r²SCAN run on CaRu2P2 (I4/mmm, #139) finished: electrical resistivity due to phonon scattering at room temperature in the direction of highest conductivity, calculated with r²SCAN = 16.57 uOhm cm, r2SCAN electrical resistivity anisotropy ratio (max/min) = 1.32, phonon contribution to the resistivity at 77 K (Ziman formula, r2SCAN meta-GGA) = 2.86 uOhm cm, r2SCAN phonon-limited TCR at room temperature = 0.38 % per K, electron mean free time in the Drude model at room temperature = 14.1 fs, ħω_p (r²SCAN) = 4.20 eV
r²SCAN run on TiP-type HfAs (P63/mmc, #194) finished: electrical resistivity due to phonon scattering at room temperature in the direction of highest conductivity, calculated with r²SCAN = 31.49 uOhm cm
r²SCAN run on Zr2CdZnAl4 (P4/mmm) finished: electrical resistivity due to phonon scattering at room temperature in the direction of highest conductivity, calculated with r²SCAN = 6.24 uOhm cm, r2SCAN electrical resistivity anisotropy ratio (max/min) = 1.28, phonon contribution to the resistivity at 77 K (Ziman formula, r2SCAN meta-GGA) = 0.79 uOhm cm, r2SCAN phonon-limited TCR at room temperature = 0.39 % per K, Drude mean free time of electrons at room temperature from the r2SCAN functional = 23.6 fs, ħω_p (r²SCAN) = 5.33 eV
r²SCAN run on LuCu2Si2 (I4/mmm, #139) finished: electrical resistivity due to phonon scattering at room temperature in the direction of highest conductivity, calculated with r²SCAN = 9.48 uOhm cm
r²SCAN run on MgNiAl2 (Cmcm, #63) finished: electrical resistivity due to phonon scattering at room temperature in the direction of highest conductivity, calculated with r²SCAN = 6.47 uOhm cm, r2SCAN electrical resistivity anisotropy ratio (max/min) = 2.35, phonon contribution to the resistivity at 77 K (Ziman formula, r2SCAN meta-GGA) = 0.88 uOhm cm, r2SCAN phonon-limited TCR at room temperature = 0.392 % per K, Drude mean free time of electrons at room temperature from the r2SCAN functional = 17.0 fs, ħω_p (r²SCAN) = 5.91 eV
r²SCAN run on Heusler Ru2TiAl (Fm-3m, #225) finished: electrical resistivity due to phonon scattering at room temperature in the direction of highest conductivity, calculated with r²SCAN = 23.12 uOhm cm, r2SCAN electrical resistivity anisotropy ratio (max/min) = 1, phonon contribution to the resistivity at 77 K (Ziman formula, r2SCAN meta-GGA) = 2.65 uOhm cm, r2SCAN phonon-limited TCR at room temperature = 0.38 % per K, electron mean free time in the Drude model at room temperature = 8.9 fs, ħω_p (r²SCAN) = 4.87 eV
r²SCAN run on antiperovskite Y3SnC finished: electrical resistivity due to phonon scattering at room temperature in the direction of highest conductivity, calculated with r²SCAN = 33.56 uOhm cm, r2SCAN electrical resistivity anisotropy ratio (max/min) = 1, phonon contribution to the resistivity at 77 K (Ziman formula, r2SCAN meta-GGA) = 5.08 uOhm cm, r2SCAN phonon-limited TCR at room temperature = 0.38 % per K, Drude mean free time of electrons at room temperature from the r2SCAN functional = 14.8 fs, ħω_p (r²SCAN) = 3.14 eV
r²SCAN run on LuMgIn (P-62m, #189) finished: electrical resistivity due to phonon scattering at room temperature in the direction of highest conductivity, calculated with r²SCAN = 15.72 uOhm cm, r2SCAN electrical resistivity anisotropy ratio (max/min) = 1.91, phonon contribution to the resistivity at 77 K (Ziman formula, r2SCAN meta-GGA) = 4.55 uOhm cm, r2SCAN phonon-limited TCR at room temperature = 0.349 % per K, Drude mean free time of electrons at room temperature from the r2SCAN functional = 40.8 fs, ħω_p (r²SCAN) = 2.28 eV